DFT results

r²SCAN+U predicts that potassium trichloronickelate(II) (P6_3cm, hexagonal) has a calculated E_g (nonpolar reference) of 3.40 eV.
DFT-r2SCAN predicts that SiO2 (Cm) has a calculated E_g (nonpolar reference) of 6.39 eV.
DFT-r2SCAN predicts that Bi14O16(SeO4)5 (C2) has a calculated E_g (nonpolar reference) of 0.71 eV.
DFT-r2SCAN gives CaAl2SiN4 (Pmn2_1, orthorhombic) a calculated E_g (nonpolar reference) of 2.35 eV.